According to HSE06 with r²SCAN's spin-orbit shift, BiTeBr/MoSe2 bilayer has a theoretical lower sheet's gap of 1.79 eV and a theoretical upper sheet's gap of 1.41 eV.
According to HSE06 with r²SCAN's spin-orbit shift, GaS/PtTeS bilayer has a theoretical lower sheet's gap of 1.23 eV and a theoretical upper sheet's gap of 3.30 eV.
At the HSE06 with r²SCAN's spin-orbit shift level, WTeS/PdS2 bilayer shows a theoretical lower sheet's gap of 2.21 eV and a theoretical upper sheet's gap of 1.65 eV.